Calculated properties

Crystal & Space group & Theory & Remark & Result \\
\hline
Na2PtS2 & Cmc21, no. 36 & r²SCAN+SOC & The undoped crystal's own electrons and holes change the coefficient by 10 μV/K or more up to 10¹⁸ per cm³ at 900 K, and the second set's often at heavier doping and lower temperature too. Those values hang on the gap, and on giving electrons and holes the same relaxation time. r2SCAN usually makes a gap too narrow. HSE06 gives these bands a gap of 2.26 eV & undoped conductivity over relaxation time (a, 900 K) 0.011 ×10¹⁸ per Ω m s; undoped conductivity over relaxation time (b, 900 K) 0.00061 ×10¹⁸ per Ω m s; undoped conductivity over relaxation time (c, 900 K) 0.0016 ×10¹⁸ per Ω m s \\
copper zinc silicon selenide & I-42m, no. 121 & r²SCAN+SOC & The undoped crystal's own electrons and holes change the coefficient by 10 μV/K or more up to 10¹⁸ per cm³ at 900 K, and the second set's often at heavier doping and lower temperature too. Those values hang on the gap, and on giving electrons and holes the same relaxation time. r2SCAN usually makes a gap too narrow. HSE06 gives these bands a gap of 1.50 eV & undoped conductivity over relaxation time (600 K) 0.0024 ×10¹⁸ per Ω m s; undoped conductivity over relaxation time (900 K) 0.059 ×10¹⁸ per Ω m s \\
CsGa3 & I-4m2, no. 119 & r²SCAN+SOC & The undoped crystal's own electrons and holes change the coefficient by 10 μV/K or more up to 10¹⁹ per cm³ at 600 K and up to 10²⁰ at 900 K, and the second set's often at heavier doping and lower temperature too. Those values hang on the gap, and on giving electrons and holes the same relaxation time. r2SCAN usually makes a gap too narrow. HSE06 gives these bands a gap of 0.43 eV & undoped conductivity over relaxation time (a, 300 K) 0.020 ×10¹⁸ per Ω m s; undoped conductivity over relaxation time (a, 600 K) 1.1 ×10¹⁸ per Ω m s; undoped conductivity over relaxation time (a, 900 K) 4.9 ×10¹⁸ per Ω m s; undoped conductivity over relaxation time (c, 300 K) 0.0067 ×10¹⁸ per Ω m s; undoped conductivity over relaxation time (c, 600 K) 0.39 ×10¹⁸ per Ω m s; undoped conductivity over relaxation time (c, 900 K) 1.8 ×10¹⁸ per Ω m s \\
CZTS & P-42c, no. 112 & HSE06+SOC & - & undoped conductivity over relaxation time (a, 900 K) 0.0023 ×10¹⁸ per Ω m s; undoped conductivity over relaxation time (c, 900 K) 0.0022 ×10¹⁸ per Ω m s \\
PdSi3P2 & P1, no. 1 & r²SCAN+SOC & The undoped crystal's own electrons and holes change the coefficient by 10 μV/K or more up to 10¹⁸ per cm³ at 300 K, up to 10¹⁹ at 600 K and up to 10²⁰ at 900 K, and the second set's often at heavier doping and lower temperature too. Those values, of which some even have their sign reversed, hang on the gap, and on giving electrons and holes the same relaxation time. r2SCAN usually makes a gap too narrow. HSE06 gives these bands a gap of 0.35 eV & undoped conductivity over relaxation time (third, 300 K) 0.054 ×10¹⁸ per Ω m s; undoped conductivity over relaxation time (third, 600 K) 0.45 ×10¹⁸ per Ω m s; undoped conductivity over relaxation time (third, 900 K) 1.4 ×10¹⁸ per Ω m s \\
SrAl2Ge2 & P-3m1, no. 164 & r²SCAN+SOC & The undoped crystal's own electrons and holes change the coefficient by 10 μV/K or more up to 10²⁰ per cm³ at 300 K, up to 10²⁰ at 600 K and up to 10²⁰ at 900 K, and the second set's often at heavier doping and lower temperature too. Those values, of which some even have their sign reversed, hang on the overlap, and on giving electrons and holes the same relaxation time. r2SCAN can close a real gap. HSE06 gives these bands no gap & undoped conductivity over relaxation time (a, 300 K) 17 ×10¹⁸ per Ω m s; undoped conductivity over relaxation time (a, 600 K) 23 ×10¹⁸ per Ω m s; undoped conductivity over relaxation time (a, 900 K) 31 ×10¹⁸ per Ω m s; undoped conductivity over relaxation time (c, 300 K) 5.4 ×10¹⁸ per Ω m s; undoped conductivity over relaxation time (c, 600 K) 7.5 ×10¹⁸ per Ω m s; undoped conductivity over relaxation time (c, 900 K) 10 ×10¹⁸ per Ω m s \\
ZrNiSi & Pnma, no. 62 & r²SCAN+SOC & The undoped crystal's own electrons and holes change the coefficient by 10 μV/K or more up to 10²¹ per cm³ at 300 K, up to 10²¹ at 600 K and up to 10²¹ at 900 K, and the second set's often at heavier doping and lower temperature too. Those values, of which some even have their sign reversed, hang on the overlap, and on giving electrons and holes the same relaxation time. HSE06 gives these bands no gap & undoped conductivity over relaxation time (a, 300 K) 20 ×10¹⁸ per Ω m s; undoped conductivity over relaxation time (a, 600 K) 25 ×10¹⁸ per Ω m s; undoped conductivity over relaxation time (a, 900 K) 30 ×10¹⁸ per Ω m s; undoped conductivity over relaxation time (b, 300 K) 35 ×10¹⁸ per Ω m s; undoped conductivity over relaxation time (b, 600 K) 42 ×10¹⁸ per Ω m s; undoped conductivity over relaxation time (b, 900 K) 52 ×10¹⁸ per Ω m s \\
Cs2PtC2 & P-3m1, no. 164 & r²SCAN+SOC & The undoped crystal's own electrons and holes change the coefficient by 10 μV/K or more up to 10¹⁸ per cm³ at 900 K, and the second set's often at heavier doping and lower temperature too. Those values hang on the gap, and on giving electrons and holes the same relaxation time. r2SCAN usually makes a gap too narrow. HSE06 gives these bands a gap of 1.53 eV & undoped conductivity over relaxation time (a, 600 K) 0.00024 ×10¹⁸ per Ω m s; undoped conductivity over relaxation time (a, 900 K) 0.0077 ×10¹⁸ per Ω m s; undoped conductivity over relaxation time (c, 600 K) 0.0037 ×10¹⁸ per Ω m s; undoped conductivity over relaxation time (c, 900 K) 0.15 ×10¹⁸ per Ω m s \\
CdAlSbSe & R3m & r²SCAN+SOC & The undoped crystal's own electrons and holes change the coefficient by 10 μV/K or more up to 10¹⁸ per cm³ at 900 K, and the second set's often at heavier doping and lower temperature too. Those values hang on the gap, and on giving electrons and holes the same relaxation time. r2SCAN usually makes a gap too narrow. HSE06 gives these bands a gap of 1.06 eV & undoped conductivity over relaxation time (600 K) 0.0018 ×10¹⁸ per Ω m s; undoped conductivity over relaxation time (900 K) 0.036 ×10¹⁸ per Ω m s \\
NbO2 & I41/a & r²SCAN+SOC & The undoped crystal's own electrons and holes change the coefficient by 10 μV/K or more up to 10¹⁹ per cm³ at 600 K and up to 10²⁰ at 900 K, and the second set's often at heavier doping and lower temperature too. Those values, of which some even have their sign reversed, hang on the gap, and on giving electrons and holes the same relaxation time. r2SCAN usually makes a gap too narrow. HSE06 gives these bands a gap of 1.27 eV & undoped conductivity over relaxation time (300 K) 0.00036 ×10¹⁸ per Ω m s; undoped conductivity over relaxation time (600 K) 0.13 ×10¹⁸ per Ω m s; undoped conductivity over relaxation time (900 K) 1.1 ×10¹⁸ per Ω m s \\
In5As3S3 & Pmm2 & HSE06+SOC & - & undoped conductivity over relaxation time (600 K) 0.00026 ×10¹⁸ per Ω m s; undoped conductivity over relaxation time (900 K) 0.010 ×10¹⁸ per Ω m s \\
InAlO2 & R-3m, no. 166 & HSE06+SOC & - & undoped conductivity over relaxation time (300 K) 0.0092 ×10¹⁸ per Ω m s; undoped conductivity over relaxation time (600 K) 0.78 ×10¹⁸ per Ω m s; undoped conductivity over relaxation time (900 K) 4.0 ×10¹⁸ per Ω m s \\
ZnInGaTe2Se2 & C2, no. 5 & r²SCAN+SOC & - & undoped conductivity over relaxation time (best conducting, 600 K) 3.9e-05 ×10¹⁸ per Ω m s; undoped conductivity over relaxation time (best conducting, 900 K) 0.0040 ×10¹⁸ per Ω m s; undoped conductivity over relaxation time (second, 600 K) 1.9e-05 ×10¹⁸ per Ω m s; undoped conductivity over relaxation time (second, 900 K) 0.0020 ×10¹⁸ per Ω m s; undoped conductivity over relaxation time (third, 600 K) 1.7e-05 ×10¹⁸ per Ω m s; undoped conductivity over relaxation time (third, 900 K) 0.0019 ×10¹⁸ per Ω m s \\
D022 tantalum trialuminide & - & r²SCAN+SOC & The undoped crystal's own electrons and holes change the coefficient by 10 μV/K or more up to 10²¹ per cm³ at 300 K, up to 10²¹ at 600 K and up to 10²¹ at 900 K, and the second set's often at heavier doping and lower temperature too. Those values, of which some even have their sign reversed, hang on the overlap, and on giving electrons and holes the same relaxation time. HSE06 gives these bands no gap & undoped conductivity over relaxation time (300 K) 50 ×10¹⁸ per Ω m s; undoped conductivity over relaxation time (600 K) 59 ×10¹⁸ per Ω m s; undoped conductivity over relaxation time (900 K) 69 ×10¹⁸ per Ω m s \\
Si2TeSe3 & Cm, no. 8 & r²SCAN+SOC & - & undoped conductivity over relaxation time (best conducting, 900 K) 0.00082 ×10¹⁸ per Ω m s; undoped conductivity over relaxation time (second, 900 K) 0.00061 ×10¹⁸ per Ω m s; undoped conductivity over relaxation time (third, 900 K) 0.00049 ×10¹⁸ per Ω m s \\
SrCa3Ge2 & Pmc21, no. 26 & r²SCAN+SOC & The undoped crystal's own electrons and holes change the coefficient by 10 μV/K or more up to 10¹⁸ per cm³ at 600 K and up to 10¹⁹ at 900 K, and the second set's often at heavier doping and lower temperature too. Those values, of which some even have their sign reversed, hang on the gap, and on giving electrons and holes the same relaxation time. r2SCAN usually makes a gap too narrow. HSE06 gives these bands a gap of 0.81 eV & undoped conductivity over relaxation time (a, 600 K) 0.012 ×10¹⁸ per Ω m s; undoped conductivity over relaxation time (a, 900 K) 0.21 ×10¹⁸ per Ω m s; undoped conductivity over relaxation time (b, 600 K) 0.0029 ×10¹⁸ per Ω m s; undoped conductivity over relaxation time (b, 900 K) 0.054 ×10¹⁸ per Ω m s; undoped conductivity over relaxation time (c, 600 K) 0.0064 ×10¹⁸ per Ω m s; undoped conductivity over relaxation time (c, 900 K) 0.099 ×10¹⁸ per Ω m s \\
Sr2Cu2O5 & Pbam, no. 55 & r²SCAN+SOC & The undoped crystal's own electrons and holes change the coefficient by 10 μV/K or more up to 10²¹ per cm³ at 300 K, up to 10²¹ at 600 K and up to 10²¹ at 900 K, and the second set's often at heavier doping and lower temperature too. Those values, of which some even have their sign reversed, hang on the overlap, and on giving electrons and holes the same relaxation time. r2SCAN can close a real gap & undoped conductivity over relaxation time (300 K) 42 ×10¹⁸ per Ω m s; undoped conductivity over relaxation time (600 K) 50 ×10¹⁸ per Ω m s; undoped conductivity over relaxation time (900 K) 58 ×10¹⁸ per Ω m s \\
ZnIn2SnP4 & I-42m, no. 121 & r²SCAN+SOC & - & undoped conductivity over relaxation time (a, 600 K) 0.00014 ×10¹⁸ per Ω m s; undoped conductivity over relaxation time (a, 900 K) 0.0084 ×10¹⁸ per Ω m s; undoped conductivity over relaxation time (c, 600 K) 0.00013 ×10¹⁸ per Ω m s; undoped conductivity over relaxation time (c, 900 K) 0.0075 ×10¹⁸ per Ω m s \\
YBiO4 & P2/c & r²SCAN+SOC & The undoped crystal's own electrons and holes change the coefficient by 10 μV/K or more up to 10¹⁸ per cm³ at 900 K, and the second set's often at heavier doping and lower temperature too. Those values hang on the gap, and on giving electrons and holes the same relaxation time. r2SCAN usually makes a gap too narrow. HSE06 gives these bands a gap of 2.20 eV & undoped conductivity over relaxation time (best conducting, 900 K) 0.0082 ×10¹⁸ per Ω m s; undoped conductivity over relaxation time (second, 900 K) 0.0051 ×10¹⁸ per Ω m s; undoped conductivity over relaxation time (third, 900 K) 0.0046 ×10¹⁸ per Ω m s \\
SrCu2SiSe4 & I222, no. 23 & r²SCAN+SOC & The undoped crystal's own electrons and holes change the coefficient by 10 μV/K or more up to 10¹⁸ per cm³ at 900 K, and the second set's often at heavier doping and lower temperature too. Those values hang on the gap, and on giving electrons and holes the same relaxation time. r2SCAN usually makes a gap too narrow. HSE06 gives these bands a gap of 1.31 eV & undoped conductivity over relaxation time (c, 300 K) 3e-06 ×10¹⁸ per Ω m s; undoped conductivity over relaxation time (c, 600 K) 0.0049 ×10¹⁸ per Ω m s; undoped conductivity over relaxation time (c, 900 K) 0.071 ×10¹⁸ per Ω m s \\
ZnGeAsP & I212121, no. 24 & HSE06+SOC & - & undoped conductivity over relaxation time (900 K) 0.00054 ×10¹⁸ per Ω m s \\
ZrPdSi & Pnma, no. 62 & HSE06+SOC & - & undoped conductivity over relaxation time (300 K) 23 ×10¹⁸ per Ω m s; undoped conductivity over relaxation time (600 K) 28 ×10¹⁸ per Ω m s; undoped conductivity over relaxation time (900 K) 34 ×10¹⁸ per Ω m s \\
Cd2SnSiAs4 & I-4 & HSE06+SOC & - & undoped conductivity over relaxation time (600 K) 0.00057 ×10¹⁸ per Ω m s; undoped conductivity over relaxation time (900 K) 0.020 ×10¹⁸ per Ω m s \\
Ge2SeS & Pmc21, no. 26 & r²SCAN+SOC & The undoped crystal's own electrons and holes change the coefficient by 10 μV/K or more up to 10¹⁸ per cm³ at 900 K, and the second set's often at heavier doping and lower temperature too. Those values hang on the gap, and on giving electrons and holes the same relaxation time. r2SCAN usually makes a gap too narrow. HSE06 gives these bands a gap of 1.51 eV & undoped conductivity over relaxation time (600 K) 7.3e-05 ×10¹⁸ per Ω m s; undoped conductivity over relaxation time (900 K) 0.0082 ×10¹⁸ per Ω m s \\